Simulation summary

crystal & space group & theory & result \\
\hline
Pt3In & I4/mmm & r2SCAN meta-GGA & unit-cell volume (Z = 4) 260.1 Å³ \\
Ba$_2$CuZn & #194 & r2SCAN meta-GGA & unit-cell volume 303.9 Å³; number of formula units Z 2 \\
zinc telluride & - & bond-order (force field) & unit-cell volume 219.1 Å³; number of atoms in the cell 8 \\
Ni$_3$Sn$_4$ & #12 & r2SCAN meta-GGA & unit-cell volume 248.4 Å³; number of formula units Z 2 \\
sodium metatantalate & #161 & r2SCAN meta-GGA & unit-cell volume (hexagonal axes, 30 atoms) 354.9 Å³ \\
SrCaAgGa & #38 & r2SCAN meta-GGA & unit-cell volume (Z = 2) 232.9 Å³ \\
CsC$_7$Bi$_3$ & #7 & r2SCAN+rVV10 & unit-cell volume (Z = 4) 940.7 Å³; volume per atom 21.38 Å³ \\
C14 Laves phase TiFe$_2$ & - & SevenNet-l3i5 (machine-learned potential) & unit-cell volume 150.2 Å³; number of atoms in the cell 12; volume per atom 12.51 Å³ \\
RbNaS$_2$O$_7$ & #2 & r2SCAN meta-GGA & unit-cell volume (22 atoms) 324.7 Å³ \\
MnFe$_4$Pt$_{15}$ & #123 & r2SCAN meta-GGA & unit-cell volume 295.7 Å³; number of atoms in the cell 20 \\
Y2CuAl & Fm-3m & HISS & unit-cell volume (Z = 4) 367.7 Å³ \\
tetragonal Co$_2$Ge$_2$Nd & I4/mmm, #139 & DFT (PBE) & unit-cell volume (Z = 2) 166.6 Å³ \\
CaCuGa & Pnma & r2SCAN meta-GGA & unit-cell volume (Z = 4) 231.8 Å³ \\
Hf$_2$IrPd & #139 & vdW-DF-cx & unit-cell volume 139.0 Å³; number of atoms in the cell 8 \\
AgBiO$_2$ & #166 & DFT (PBE) & unit-cell volume (hexagonal axes) 227.4 Å³; number of formula units Z 3; volume per atom 18.95 Å³ \\
cesium hexachloropalladate & #225 & r2SCAN meta-GGA & unit-cell volume 1094 Å³; number of atoms in the cell 36 \\
HgCd$_2$Se$_3$ & #9 & HSE06 hybrid DFT & unit-cell volume (24 atoms) 699.7 Å³ \\
Cd2SSe & P-4m2 & PET-MAD-S 1.6 (machine-learned potential) & unit-cell volume 108.1 Å³; number of atoms in the cell 4; volume per atom 27.04 Å³ \\
NiC$_4$O$_4$·4H$_2$O & #15 & r2SCAN+U+rVV10 & unit-cell volume 749.3 Å³; number of formula units Z 4; volume per atom 8.920 Å³ \\
TiTaW2 & P4mm & DFT (PBE) & unit-cell volume 66.56 Å³; number of atoms in the cell 4; volume per atom 16.64 Å³ \\
Gd$_2$Co$_3$Ge$_5$ & #72 & PBE+U & unit-cell volume 666.4 Å³; number of atoms in the cell 40 \\
Co$_2$Ge$_3$SbO$_{12}$ & #4 & r2SCAN+U & unit-cell volume (36 atoms) 337.0 Å³ \\
anatase-type tin(IV) oxide & - & DFT-LDA & unit-cell volume 161.6 Å³; number of formula units Z 4 \\
GdCuOSe & #129 & SevenNet-0 (machine-learned potential) & unit-cell volume (8 atoms) 135.9 Å³; volume per atom 16.99 Å³ \\